Simulation summary

crystal  method  Si 3p orbital occupancy per atom  S 3p orbital occupancy per atom  band center ε_3p − E<sub>VBM</sub> of occupied S states [eV]
HP3-SiS<sub>2</sub>  r²SCAN  2.2  4.6  -2.20